hybrid DFT (HSE06) gives As on Ge's site next to As on Ge's site in rutile GeO2 (P42/mnm) a net magnetic moment of the defect with charge +2 of 0 μB and a net magnetic moment of the defect with charge 0 of 0 μB.
hybrid DFT (HSE06) predicts that P on Te's site next to a vacancy of Zn in ZnTe (F-43m) (remark: the host may rearrange around P_Te–v_Zn(+1); P_Te–v_Zn can rearrange into a lower defect) has a net magnetic moment of the defect with charge +1 of 0 μB.
hybrid DFT (HSE06) predicts that a pair made of F replacing O and a missing Hf atom in HfSiO4 (No. 141) (remark: F_O–v_Hf(-5) has rearranged away from the named sites; the host may rearrange around F_O–v_Hf(-5); F_O–v_Hf(-5) may not be converged) has a net magnetic moment of the defect with charge -5 of 0 μB.
hybrid DFT (HSE06) predicts that Al replacing Zn in zincblende ZnSe (No. 216) has a net magnetic moment of the defect with charge +1 of 0 μB.
hybrid DFT (HSE06) gives Ge on Y's site in cubic Y2O3 (Ia-3) (remark: some electrons of Ge_Y(-2) may be the host's own) a net magnetic moment of the defect with charge -2 of 1 μB.
hybrid DFT (HSE06) gives a pair made of a substitutional Sn dopant and Li in an interstitial position in diamond cubic Si (No. 227) a net magnetic moment of the defect with charge +1 of 0 μB.
hybrid DFT (HSE06) gives a pair made of Zr replacing Sc and a missing Sc atom in bixbyite Sc2O3 (remark: the host may rearrange around Zr_Sc–v_Sc(+2)) a net magnetic moment of the defect with charge +2 of 2 μB.
hybrid DFT (HSE06) predicts that Ge on Si's site next to vanadium (V, which isn't a vacancy) on Si's site in 4H-SiC (P63mc) has a net magnetic moment of the defect with charge +1 of 0 μB, a net magnetic moment of the defect with charge 0 of 1 μB and a net magnetic moment of the defect with charge -1 of 2 μB.
hybrid DFT (HSE06) gives F on O's site next to interstitial H in HfO2 (Pca21) a net magnetic moment of the defect with charge +2 of 0 μB, a net magnetic moment of the defect with charge 0 of 0 μB and a net magnetic moment of the defect with charge -2 of 0 μB.
hybrid DFT (HSE06) gives a pair made of C replacing Si and O replacing N in beta-Si3N4 (remark: C_Si–O_N(-7) can rearrange into a lower defect; the host may rearrange around C_Si–O_N(-7); C_Si–O_N(-7) may not be converged; some electrons of C_Si–O_N(-7) may be the host's own) a net magnetic moment of the defect with charge -7 of 0 μB.
hybrid DFT (HSE06) predicts that a pair made of B replacing Ga and F replacing N in hexagonal GaN has a net magnetic moment of the defect with charge +2 of 0 μB and a net magnetic moment of the defect with charge 0 of 0 μB.
hybrid DFT (HSE06) predicts that Mg on Zn's site next to a vacancy of In in InGaZnO4 (P2/m) (an ordered alloy) (remark: Mg_Zn–v_In(-2) can rearrange into a lower defect; Mg_Zn–v_In can rearrange into a lower defect) has a net magnetic moment of the defect with charge -2 of 1 μB.
hybrid DFT (HSE06) gives a pair made of Ga replacing Zr and La replacing Zr in baddeleyite (ZrO2) a net magnetic moment of the defect with charge -2 of 0 μB.
hybrid DFT (HSE06) predicts that a pair made of Hf replacing Ga and Li replacing Ga in beta-Ga2O3 (remark: another spin is within 0.1 eV) has a net magnetic moment of the defect with charge +2 of 3 μB.
hybrid DFT (HSE06) gives a pair made of Sr replacing La and a missing Al atom in rhombohedral LaAlO3 (remark: a level of Sr_La–v_Al may be missing) a net magnetic moment of the defect with charge -4 of 0 μB.
hybrid DFT (HSE06) predicts that a pair made of C replacing O and a missing O atom in α-quartz SiO2 (No. 154) (remark: C_O–v_O(+1) has rearranged away from the named sites) has a net magnetic moment of the defect with charge +1 of 1 μB.
hybrid DFT (HSE06) gives a pair made of Li replacing Be and a missing O atom in α-BeO (remark: Li_Be–v_O(-3) is lower with its parts further apart) a net magnetic moment of the defect with charge -3 of 0 μB.
hybrid DFT (HSE06) gives a substitutional As dopant in cubic diamond (C) a net magnetic moment of the defect with charge +1 of 0 μB and a net magnetic moment of the defect with charge 0 of 1 μB.
hybrid DFT (HSE06) gives Ga on Hf's site next to Y on Hf's site in HfZrO4 (Pc) (an ordered alloy) (remark: the host may rearrange around Ga_Hf–Y_Hf(+2)) a net magnetic moment of the defect with charge +2 of 2 μB.
hybrid DFT (HSE06) predicts that Mg on Al's site in wurtzite AlN (P63mc) has a net magnetic moment of the defect with charge 0 of 1 μB and a net magnetic moment of the defect with charge -1 of 0 μB.
hybrid DFT (HSE06) gives a pair made of F replacing O and P replacing Si in zircon (ZrSiO4) (remark: some electrons of F_O–P_Si(-4) may be the host's own) a net magnetic moment of the defect with charge -4 of 0 μB.
hybrid DFT (HSE06) gives a pair made of C replacing Al and a missing Al atom in α-Al2O3 (remark: C_Al–v_Al(-5) may not be converged) a net magnetic moment of the defect with charge -5 of 1 μB.
hybrid DFT (HSE06) gives a pair made of O replacing P and a missing P atom in zincblende GaP (No. 216) (remark: O_P–v_P(-2) can rearrange into a lower defect; O_P–v_P can rearrange into a lower defect) a net magnetic moment of the defect with charge -2 of 0 μB.